r2SCAN gives rhombohedral IrLi₇O₆ in R3, rhombohedral an average Bader volume per Li atom of 2.9 Å^3, an average Bader volume per Ir atom of 11.5 Å^3 and an average Bader volume per O atom of 15.5 Å^3.
r2SCAN+rVV10 gives monoclinic C₁₆H₁₄Ag₄I₅N in Pc, monoclinic an average Bader volume per Ag atom of 22.1 Å^3, an average Bader volume per C atom of 10.7 Å^3, an average Bader volume per N atom of 10.7 Å^3, an average Bader volume per H atom of 6.3 Å^3 and an average Bader volume per I atom of 44.4 Å^3.
r2SCAN predicts that Ta4CuGe in P4/mcc has an average Bader volume per Ta atom of 16.6 Å^3, an average Bader volume per Cu atom of 14.3 Å^3 and an average Bader volume per Ge atom of 17.3 Å^3.
r2SCAN gives cubic GaPd₂Mg₃ in Fd3̄m, cubic an average Bader volume per Mg atom of 7.5 Å^3, an average Bader volume per Pd atom of 32.7 Å^3 and an average Bader volume per Ga atom of 15.9 Å^3.
r2SCAN+U gives monoclinic ZnCuBi₂Ba₂F₁₄ in C2/c, monoclinic an average Bader volume per Ba atom of 24.4 Å^3, an average Bader volume per Bi atom of 16.4 Å^3, an average Bader volume per Cu atom of 9.2 Å^3, an average Bader volume per Zn atom of 9.7 Å^3 and an average Bader volume per F atom of 14.6 Å^3.
r2SCAN gives SrMg3Rh in P21/m an average Bader volume per Sr atom of 20.9 Å^3, an average Bader volume per Mg atom of 18.2 Å^3 and an average Bader volume per Rh atom of 46.7 Å^3.
r2SCAN predicts that tetragonal Al₂Co₃Zr in P4/mmm, tetragonal has an average Bader volume per Zr atom of 13.2 Å^3, an average Bader volume per Co atom of 17.6 Å^3 and an average Bader volume per Al atom of 6.5 Å^3.
r2SCAN gives V6CrPt in Amm2 an average Bader volume per V atom of 12.0 Å^3, an average Bader volume per Cr atom of 13.1 Å^3 and an average Bader volume per Pt atom of 20.7 Å^3.
r2SCAN gives hexagonal InAu in P6₃/mmc, hexagonal an average Bader volume per Au atom of 24.5 Å^3 and an average Bader volume per In atom of 20.2 Å^3.
r2SCAN gives orthorhombic Mn₂ScGeC in Cmcm, orthorhombic an average Bader volume per Sc atom of 10.4 Å^3, an average Bader volume per Mn atom of 12.5 Å^3, an average Bader volume per Ge atom of 19.3 Å^3 and an average Bader volume per C atom of 14.2 Å^3.
r2SCAN gives orthorhombic CuPtPd₂ in Cmcm, orthorhombic an average Bader volume per Pd atom of 14.7 Å^3, an average Bader volume per Pt atom of 16.5 Å^3 and an average Bader volume per Cu atom of 11.1 Å^3.
r2SCAN predicts that monoclinic ZnCuIr₂ in C2/m, monoclinic has an average Bader volume per Ir atom of 16.4 Å^3, an average Bader volume per Cu atom of 10.7 Å^3 and an average Bader volume per Zn atom of 10.4 Å^3.
r2SCAN predicts that trigonal Ag₂NaCs₃H₆ in P3̄m1, trigonal has an average Bader volume per Cs atom of 40.7 Å^3, an average Bader volume per Na atom of 11.3 Å^3, an average Bader volume per Ag atom of 31.6 Å^3 and an average Bader volume per H atom of 14.0 Å^3.
r2SCAN predicts that orthorhombic RhNi₆V in Amm2, orthorhombic has an average Bader volume per V atom of 9.1 Å^3, an average Bader volume per Ni atom of 11.0 Å^3 and an average Bader volume per Rh atom of 14.7 Å^3.
r2SCAN+rVV10 predicts that Ca2PbHgCl8 in P2/m has an average Bader volume per Ca atom of 13.3 Å^3, an average Bader volume per Pb atom of 24.1 Å^3, an average Bader volume per Hg atom of 19.8 Å^3 and an average Bader volume per Cl atom of 32.7 Å^3.
r2SCAN+rVV10 predicts that monoclinic C₁₀H₁₂N₂O₆SZn in C2/c, monoclinic has an average Bader volume per N atom of 13.1 Å^3, an average Bader volume per H atom of 4.5 Å^3, an average Bader volume per Zn atom of 9.1 Å^3, an average Bader volume per C atom of 10.1 Å^3, an average Bader volume per O atom of 16.7 Å^3 and an average Bader volume per S atom of 3.7 Å^3.
r2SCAN+rVV10 predicts that monoclinic Al(HPO₄)(H₂PO₄)·4H₂O in P2₁, monoclinic has an average Bader volume per Al atom of 3.2 Å^3, an average Bader volume per H atom of 1.5 Å^3, an average Bader volume per P atom of 2.8 Å^3 and an average Bader volume per O atom of 15.6 Å^3.
r2SCAN predicts that hexagonal Al₃Be₂NiHf₃ in P6̄2m, hexagonal has an average Bader volume per Hf atom of 15.5 Å^3, an average Bader volume per Ni atom of 23.6 Å^3, an average Bader volume per Be atom of 9.8 Å^3 and an average Bader volume per Al atom of 15.4 Å^3.
r2SCAN gives hexagonal SnCu₂La₂Si in P6̄m2, hexagonal an average Bader volume per La atom of 23.1 Å^3, an average Bader volume per Cu atom of 18.8 Å^3, an average Bader volume per Sn atom of 30.3 Å^3 and an average Bader volume per Si atom of 26.6 Å^3.
r2SCAN predicts that tetragonal AlZnSr₄ in P4/mmm, tetragonal has an average Bader volume per Sr atom of 30.0 Å^3, an average Bader volume per Zn atom of 54.7 Å^3 and an average Bader volume per Al atom of 54.2 Å^3.
r2SCAN gives rhombohedral Sr₃SeF₃ in R3̄, rhombohedral an average Bader volume per Sr atom of 20.1 Å^3, an average Bader volume per Se atom of 39.6 Å^3 and an average Bader volume per F atom of 17.1 Å^3.
r2SCAN gives Ca6HfO8 in Fm-3m an average Bader volume per Ca atom of 11.9 Å^3, an average Bader volume per Hf atom of 9.8 Å^3 and an average Bader volume per O atom of 16.7 Å^3.
r2SCAN+rVV10 predicts that monoclinic C₁₈H₁₄Cl₂CoN₄ in Pc, monoclinic has an average Bader volume per Co atom of 11.9 Å^3, an average Bader volume per C atom of 11.2 Å^3, an average Bader volume per N atom of 11.2 Å^3, an average Bader volume per H atom of 6.4 Å^3 and an average Bader volume per Cl atom of 35.1 Å^3.
r2SCAN+rVV10 gives Sr2TlN in Cmcm an average Bader volume per Sr atom of 20.5 Å^3, an average Bader volume per Tl atom of 40.6 Å^3 and an average Bader volume per N atom of 21.1 Å^3.
r2SCAN predicts that orthorhombic Sn₃Ba₂Ge in Pmm2, orthorhombic has an average Bader volume per Ba atom of 30.4 Å^3, an average Bader volume per Sn atom of 37.8 Å^3 and an average Bader volume per Ge atom of 32.7 Å^3.
r2SCAN predicts that orthorhombic Al₄MnLa in Pmma, orthorhombic has an average Bader volume per La atom of 23.1 Å^3, an average Bader volume per Mn atom of 25.8 Å^3 and an average Bader volume per Al atom of 16.1 Å^3.
r2SCAN+rVV10 predicts that monoclinic niobium tetrachloride in C2/m, monoclinic has an average Bader volume per Nb atom of 11.9 Å^3 and an average Bader volume per Cl atom of 27.4 Å^3.
r2SCAN+U+rVV10 predicts that rhombohedral Co₂LaCsBr₈ in R3̄, rhombohedral has an average Bader volume per Cs atom of 39.8 Å^3, an average Bader volume per La atom of 21.9 Å^3, an average Bader volume per Co atom of 14.0 Å^3 and an average Bader volume per Br atom of 38.6 Å^3.
r2SCAN gives Ba3Pd2Sn3 in Cmcm an average Bader volume per Ba atom of 30.1 Å^3, an average Bader volume per Pd atom of 27.1 Å^3 and an average Bader volume per Sn atom of 35.2 Å^3.
r2SCAN+rVV10 predicts that monoclinic AsIF₃ in Pc, monoclinic has an average Bader volume per As atom of 16.1 Å^3, an average Bader volume per I atom of 39.8 Å^3 and an average Bader volume per F atom of 16.6 Å^3.
r2SCAN gives monoclinic Na₂Sb₂C₂O₄F₆ in C2/c, monoclinic an average Bader volume per Na atom of 8.4 Å^3, an average Bader volume per Sb atom of 18.4 Å^3, an average Bader volume per C atom of 5.2 Å^3, an average Bader volume per O atom of 16.0 Å^3 and an average Bader volume per F atom of 15.6 Å^3.
r2SCAN predicts that monoclinic Ni₄GeSi₃ in P2₁/m, monoclinic has an average Bader volume per Ni atom of 12.0 Å^3, an average Bader volume per Ge atom of 13.8 Å^3 and an average Bader volume per Si atom of 12.1 Å^3.